Simulation summary

CaCoIr₂Ga₄ in R3̄m | DFT (r2SCAN) | elastic constant (C11): 236 GPa | elastic constant (C12): 109 GPa | elastic constant (C13): 50.7 GPa | elastic constant (C33): 116 GPa | elastic constant (C44): 46.6 GPa | elastic constant (C14): -29.5 GPa
CaPd₂Sn in Pmmn | DFT (r2SCAN) | elastic constant (C44): 4.5 GPa | elastic constant (C55): 20.9 GPa | elastic constant (C66): 38.6 GPa
Cu2CdSiSe2S2 in Fmm2 | DFT (r2SCAN) | elastic constant (C44): 36.5 GPa | elastic constant (C55): 38.7 GPa | elastic constant (C66): 17.5 GPa
C₄H₆NiO₆ in P2₁/c | r²SCAN+U+rVV10 | elastic constant (C11): 51.8 GPa | elastic constant (C12): -0.9 GPa | elastic constant (C13): 14.9 GPa | elastic constant (C22): 15.6 GPa | elastic constant (C23): 15.0 GPa | elastic constant (C33): 68.3 GPa
Ti6BSe2 in P-62m | DFT (r2SCAN) | elastic constant (C11): 262 GPa | elastic constant (C12): 121 GPa | elastic constant (C13): 80.6 GPa | elastic constant (C33): 276 GPa | elastic constant (C44): 97.1 GPa
Ce2Ni5B4 in C2/m | DFT (r2SCAN) | elastic constant (C46): -9.8 GPa
K₃AlAs₂ in P1̄ | r²SCAN+rVV10 | elastic constant (C24): -3.0 GPa | elastic constant (C25): 0.9 GPa | elastic constant (C26): 1.9 GPa | elastic constant (C34): 2.3 GPa | elastic constant (C35): 1.1 GPa | elastic constant (C36): 0.5 GPa
MgZr₃As₄ in Cmmm | DFT (r2SCAN) | elastic constant (C11): 182 GPa | elastic constant (C12): 44.8 GPa | elastic constant (C13): 94.3 GPa | elastic constant (C22): 238 GPa | elastic constant (C23): 36.5 GPa | elastic constant (C33): 191 GPa
NiAs-type IrSb | DFT (r2SCAN) | elastic constant (C11): 248 GPa | elastic constant (C12): 156 GPa | elastic constant (C13): 113 GPa | elastic constant (C33): 352 GPa | elastic constant (C44): 76.0 GPa
C10H9BrCuNS in P-1 | r²SCAN+rVV10 | elastic constant (C45): 1.0 GPa | elastic constant (C46): 1.1 GPa | elastic constant (C56): -1.3 GPa
VRuRhZn in F4̄3m | DFT (r2SCAN) | elastic constant (C11): 373 GPa | elastic constant (C12): 180 GPa | elastic constant (C44): 118 GPa
C₂₈H₂₂Ag₂Cl₂O₈ in P1̄ | r²SCAN+rVV10 | elastic constant (C11): 25.1 GPa | elastic constant (C12): 12.3 GPa | elastic constant (C13): 13.4 GPa | elastic constant (C22): 21.9 GPa | elastic constant (C23): 13.1 GPa | elastic constant (C33): 25.8 GPa
Rb₂KAlP₂ in Ibam | r²SCAN+rVV10 | elastic constant (C11): 32.8 GPa | elastic constant (C12): 12.1 GPa | elastic constant (C13): 8.0 GPa | elastic constant (C22): 39.8 GPa | elastic constant (C23): 15.7 GPa | elastic constant (C33): 59.0 GPa
C₁₂H₂₂Co₅O₁₄ in P1̄ | r²SCAN+rVV10 | elastic constant (C24): 1.4 GPa | elastic constant (C25): 0.6 GPa | elastic constant (C26): 1.8 GPa | elastic constant (C34): 22.2 GPa | elastic constant (C35): -53.6 GPa | elastic constant (C36): -7.0 GPa
SrSc₂Pt₂ in I4/mmm | DFT (r2SCAN) | elastic constant (C11): 113 GPa | elastic constant (C12): 70.6 GPa | elastic constant (C13): 67.1 GPa | elastic constant (C33): 121 GPa | elastic constant (C44): 22.1 GPa | elastic constant (C66): 36.1 GPa
Mg₂GaSbN₄ in Pmn2₁ | DFT (r2SCAN) | elastic constant (C11): 279 GPa | elastic constant (C12): 90.4 GPa | elastic constant (C13): 73.0 GPa | elastic constant (C22): 256 GPa | elastic constant (C23): 89.3 GPa | elastic constant (C33): 250 GPa